DFT results

Na$_{4}$SiO$_{4}$ (space group No. 2) | DFT (r2SCAN) | volume of the unit cell (Z = 2): 227.2 Å³
tetragonal Ni$_{2}$BaAs$_{2}$ (space group No. 139) | optB86b-vdW | volume of the unit cell (10 atoms): 197.8 Å³
AgNpCl6 (space group C2/m) | r²SCAN+rVV10 | volume of the unit cell: 426.1 Å³ | number of formula units Z: 2
GaCdAsSe (space group No. 156) | DFT (r2SCAN) | volume of the unit cell (Z = 1): 101.9 Å³
cubic perovskite CdCsBr$_{3}$ | PET-OMat-S (machine-learned potential) | volume of the unit cell: 177.6 Å³ | number of formula units Z: 1
BiZn$_{2}$Au$_{2}$ (space group No. 139) | DFT (r2SCAN) | volume of the unit cell (10 atoms): 195.4 Å³
AgAu (space group No. 187) | DFT (LDA) | volume of the unit cell: 32.86 Å³ | number of formula units Z: 1
CaSrGe (space group No. 216) | hybrid DFT (HSE06) | volume of the unit cell (12 atoms): 412.7 Å³
InAgSe$_{2}$ (space group No. 160) | r²SCAN+rVV10 | volume of the unit cell (hexagonal axes, 12 atoms): 333.5 Å³
Ba2ScS4 (space group I4/mmm) | DFT (r2SCAN) | volume of the unit cell (Z = 2): 387.1 Å³
Al$_{4}$P$_{2}$AsSb (space group No. 160) | PBEsol+D3 | volume of the unit cell (hexagonal axes, 24 atoms): 551.6 Å³
SrCaIrH5 (space group P4/nmm) | DFT (r2SCAN) | volume of the unit cell: 205.1 Å³ | number of atoms in the cell: 16 | volume per atom: 12.82 Å³
GaAl$_{4}$Zn$_{3}$ (space group No. 166) | optB88-vdW (remark: doubtful: it relaxed to a cell whose proportions differ from the given one's by over 8%) | volume of the unit cell (hexagonal axes): 398.9 Å³ | number of atoms in the cell: 24
NaCl-type SnSe | CHGNet 0.3.0 (machine-learned potential) | volume of the unit cell (8 atoms): 222.7 Å³
Ga$_{4}$V$_{8}$BC$_{3}$ (space group No. 160) | SevenNet-l3i5 (machine-learned potential) | volume of the unit cell (hexagonal axes): 584.2 Å³ | number of formula units Z: 3
eta-Sn$_{4}$Au (space group No. 68) | MACE-MPA-0 (a learned potential that was trained on PBE), at its own relaxed structure and not DFT's | volume of the unit cell (Z = 4): 524.0 Å³
MgVGe (space group P4/nmm) | r²SCAN+D3(BJ)-ATM | volume of the unit cell: 98.32 Å³ | number of formula units Z: 2
GaRh3Te6 (space group P-31m) | DFT (r2SCAN) | volume of the unit cell: 237.8 Å³ | number of atoms in the cell: 10
In2Si (space group I4/mcm) | r²SCAN+D3(BJ)-ATM | volume of the unit cell: 269.3 Å³ | number of atoms in the cell: 12
GeSi$_{2}$O$_{6}$ (space group No. 15) | DFT (PBE) | volume of the unit cell (Z = 4): 504.7 Å³
LuVSe4 (space group I41/a) | SevenNet-l3i5 (machine-learned potential) | volume of the unit cell (Z = 4): 569.9 Å³
ZrSiO$_{4}$ (space group No. 186) | DFT (r2SCAN) | volume of the unit cell (Z = 2): 280.3 Å³
ScInBN$_{3}$ (space group No. 8) | DFT (PBEsol) | volume of the unit cell (Z = 2): 136.1 Å³
Si5O4N4 (space group Pmc21) | DFT (PBEsol) | volume of the unit cell: 314.3 Å³ | number of atoms in the cell: 26
LiKTe (space group No. 187) | DFT (PBEsol) | volume of the unit cell: 93.03 Å³ | number of atoms in the cell: 3
PtZrHfSe$_{6}$ (space group No. 156) | rVV10 | volume of the unit cell (9 atoms): 222.3 Å³
Bi$_{2}$Te$_{3}$ (space group No. 166) | DFT (LDA) | volume of the unit cell (hexagonal axes): 487.1 Å³ | number of formula units Z: 3
In$_{3}$As$_{2}$Sb (space group No. 156) | PET-OMAD-S (machine-learned potential) | volume of the unit cell: 181.9 Å³ | number of formula units Z: 1
AlNaS$_{2}$ (space group No. 164) | DFT (PBEsol) | volume of the unit cell: 71.38 Å³ | number of atoms in the cell: 4
InAl2P2As (space group Imm2) | PET-OMat-S+D3(BJ) (machine-learned potential) | volume of the unit cell: 271.4 Å³ | number of atoms in the cell: 12 | volume per atom: 22.62 Å³
Sr3CaPtO6 (space group R-3c) | DFT (PBE) | volume of the unit cell (hexagonal axes, Z = 6): 971.9 Å³
Pt$_{3}$Nb$_{2}$Ta (space group No. 123) | SG4 | volume of the unit cell (Z = 1): 94.94 Å³